Computed values

- Sm3YRh4 (#229): GGA-PBEsol conventional cell volume (16 atoms) 317.7 Å³, volume per atom 19.85 Å³
- ZrCd3 (#221): PET-OMat-S (machine-learned potential) cell volume (4 atoms) 86.64 Å³, volume per atom 21.66 Å³
- GdCuOSe (#129): HSEsol volume of the conventional unit cell 130.4 Å³, number of atoms in the cell 8, volume per atom 16.30 Å³
- LiUO3 (#167): SevenNet-l3i5 (machine-learned potential) conventional cell volume (hexagonal axes) 394.8 Å³, number of atoms in the cell 30
- CaBi2Ta2O9 (#139): HSE volume of the unit cell 371.3 Å³, number of formula units Z 2
- Sc2PbSnO6 (#146): MACE-MPA-0 (machine-learned potential) volume of the conventional unit cell (hexagonal axes) 404.6 Å³, number of atoms in the cell 30
- ZrSnO3 (R-3): r2SCAN+rVV10 volume of the unit cell (hexagonal axes, Z = 6) 516.9 Å³
- CuIn4 (#68): PET-MAD-S 1.6 (machine-learned potential) unit cell volume 463.7 Å³, number of atoms in the cell 20, volume per atom 23.19 Å³
- TiVO3 (#148): r²SCAN unit cell volume (hexagonal axes) 308.4 Å³, number of atoms in the cell 30
- Fe5Pt5Pd2 (#12): GGA-PBEsol volume of the unit cell 329.4 Å³, number of atoms in the cell 24
- InHBr2 (#140): SG4 (remark: doubtful: it relaxed to a cell whose proportions differ from the given one's by over 8%) unit cell volume 413.0 Å³, number of atoms in the cell 16
- ZrRh3Ga2 (#164): r²SCAN conventional cell volume 89.46 Å³, number of atoms in the cell 6
- InGaSSe (#187): PBE+D3(BJ) unit cell volume 200.1 Å³, number of formula units Z 2
- KRe4As2 (#65): r²SCAN unit cell volume 282.2 Å³, number of formula units Z 2
- Ta3Ag (P2/m): GGA-PBEsol unit cell volume 69.59 Å³, number of formula units Z 1, volume per atom 17.40 Å³
- ScGe (#63): r²SCAN unit cell volume 152.5 Å³, number of atoms in the cell 8
- Li4Ti4Pt4Al3Ga (I4mm): GGA-PBEsol conventional cell volume 472.5 Å³, number of atoms in the cell 32
- CuAlBr4 (#82): PBEsol0 unit-cell volume (Z = 2) 345.1 Å³
- BaWO4 (#4): PBE0 volume of the conventional unit cell 182.2 Å³, number of formula units Z 2
- Rb2CeBiSe4 (#10): r2SCAN+rVV10 unit-cell volume 258.2 Å³, number of formula units Z 1
- PuNi3-type ThFe3 (#166): r²SCAN unit cell volume (hexagonal axes, 36 atoms) 589.3 Å³, volume per atom 16.37 Å³
- K2RuH6 (#164): GGA-PBEsol cell volume V 104.3 Å³, number of atoms in the cell 9
- 1T-PdSe2 (P-3m1): r2SCAN+SOC unit cell volume 61.64 Å³, number of formula units Z 1
- Ti3ZnIn2 (P4/mmm): PET-OMat-S (machine-learned potential) unit-cell volume (Z = 1) 108.2 Å³, volume per atom 18.03 Å³